When the rubidium potassium gold oxide Rb2K2Au2O in Immm is calculated with DFT (r2SCAN), the field gradient Vzz (Rb) is -8.54 ×10²¹ V/m², the field gradient's asymmetry (Rb) is 0.81, the quadrupole coupling size (Rb) is 27.6 MHz, the highest NQR line (Rb) is 15.2 MHz, the field gradient Vzz (K) is -5.31 ×10²¹ V/m² and the field gradient's asymmetry (K) is 0.24.

We ran DFT (r2SCAN) on the zirconium ruthenium telluride Zr6RuTe2 in P-62m and found that its field gradient Vzz (Ru) is 18.4 ×10²¹ V/m², its field gradient's asymmetry (Ru) is 0.00, its quadrupole coupling size (Ru) is 204 MHz, its highest NQR line (Ru) is 61.3 MHz, its field gradient Vzz (Te) is -8.85 ×10²¹ V/m² and its field gradient's asymmetry (Te) is 0.00.

When the Ni-Rh-Zn compound Ni2RhZn in I4/mmm is calculated with DFT (r2SCAN), the field gradient Vzz (Zn) is 2.91 ×10²¹ V/m², the field gradient's asymmetry (Zn) is 0.00, the quadrupole coupling size (Zn) is 8.59 MHz and the highest NQR line (Zn) is 2.58 MHz.

We ran DFT (r2SCAN) on Mg2AgAu2 in P4/mbm and found that its field gradient Vzz (Mg) is 1.44 ×10²¹ V/m², its field gradient's asymmetry (Mg) is 0.24, its quadrupole coupling size (Mg) is 6.92 MHz, its highest NQR line (Mg) is 2.05 MHz, its field gradient Vzz (Ag) is 8.04 ×10²¹ V/m² and its field gradient's asymmetry (Ag) is 0.00.

We ran DFT (r2SCAN) on the Zr-Rh-Au compound Zr6RhAu in Pm-3 and found that its field gradient Vzz (Zr) is 14.0 ×10²¹ V/m², its field gradient's asymmetry (Zr) is 0.16, its quadrupole coupling size (Zr) is 59.6 MHz, its highest NQR line (Zr) is 17.8 MHz, its field gradient Vzz (Rh) is 0.00 ×10²¹ V/m² and its field gradient Vzz (Au) is 0.00 ×10²¹ V/m².

We ran DFT (r2SCAN) on the Eu-Tl compound EuTl3 in Pm-3m and found that its field gradient Vzz (Eu) is 0.00 ×10²¹ V/m², its field gradient Vzz (Tl) is 20.5 ×10²¹ V/m² and its field gradient's asymmetry (Tl) is 0.00.

We ran DFT (r2SCAN) on Fe5NiRh6 in Cmmm and found that its field gradient Vzz (Ni) is 5.95 ×10²¹ V/m², its field gradient's asymmetry (Ni) is 0.40, its quadrupole coupling size (Ni) is 23.3 MHz and its highest NQR line (Ni) is 12.0 MHz.

We ran r2SCAN+U on the potassium strontium neptunium oxide K3SrNp2O9 in P3m1 and found that its field gradient Vzz (Sr) is -2.33 ×10²¹ V/m², its field gradient's asymmetry (Sr) is 0.00, its quadrupole coupling size (Sr) is 17.2 MHz and its highest NQR line (Sr) is 2.87 MHz.

We ran DFT (r2SCAN) on the Mg-Hf-In compound Mg4HfIn7 in P-3m1 and found that its field gradient Vzz (Hf) is 16.8 ×10²¹ V/m², its field gradient's asymmetry (Hf) is 0.00, its quadrupole coupling size (Hf) is 1366 MHz and its highest NQR line (Hf) is 293 MHz.

We ran DFT (r2SCAN) on Pd3Bi2As2 in P21/c and found that its field gradient Vzz (Bi) is 22.2 ×10²¹ V/m², its field gradient's asymmetry (Bi) is 0.45, its quadrupole coupling size (Bi) is 227 MHz, its highest NQR line (Bi) is 37.2 MHz, its field gradient Vzz (As) is 12.0 ×10²¹ V/m² and its field gradient's asymmetry (As) is 0.42.

When C12H20CoN10O6 in P-1 is calculated with r2SCAN+rVV10, the field gradient Vzz (Co) is -13.3 ×10²¹ V/m², the field gradient's asymmetry (Co) is 0.31, the quadrupole coupling size (Co) is 135 MHz and the highest NQR line (Co) is 28.7 MHz.

We ran DFT (r2SCAN) on the titanium tungsten carbide Ti3WC4 in I4/mmm and found that its field gradient Vzz (W) is -2.00 ×10²¹ V/m² and its field gradient's asymmetry (W) is 0.00.

We ran DFT (r2SCAN) on NaAuS4O14 in P21/c and found that its field gradient Vzz (Na) is 0.49 ×10²¹ V/m², its field gradient's asymmetry (Na) is 0.49, its quadrupole coupling size (Na) is 1.23 MHz and its highest NQR line (Na) is 0.638 MHz.

We ran r2SCAN+U on the strontium hafnium molybdenum oxide Sr2HfMoO6 in P21/c and found that its field gradient Vzz (Sr) is -3.67 ×10²¹ V/m², its field gradient's asymmetry (Sr) is 0.70, its quadrupole coupling size (Sr) is 27.1 MHz, its highest NQR line (Sr) is 4.33 MHz, its field gradient Vzz (Hf) is -12.4 ×10²¹ V/m² and its field gradient's asymmetry (Hf) is 0.47.

We ran DFT (r2SCAN) on the nickel tantalum selenide Ni2Ta11Se8 in Pnnm and found that its field gradient Vzz (Ni) is -2.33 ×10²¹ V/m², its field gradient's asymmetry (Ni) is 0.59, its quadrupole coupling size (Ni) is 9.11 MHz and its highest NQR line (Ni) is 4.81 MHz.

When C14H26CuO20S2 in P-1 is calculated with r2SCAN+rVV10, the field gradient Vzz (Cu) is -18.2 ×10²¹ V/m², the field gradient's asymmetry (Cu) is 0.07, the quadrupole coupling size (Cu) is 97.1 MHz, the highest NQR line (Cu) is 48.6 MHz, the field gradient Vzz (S) is -2.59 ×10²¹ V/m² and the field gradient's asymmetry (S) is 0.10.